First-principles data

MS2 gives gray As a conventional cell volume (hexagonal axes) of 125.8 Å³ and a number of atoms in the cell of 6.

PET-MAD-S 1.6 (machine-learned potential) predicts that Hf3Sb in P63/mmc, #194 has a conventional cell volume of 170.3 Å³ and a number of atoms in the cell of 8.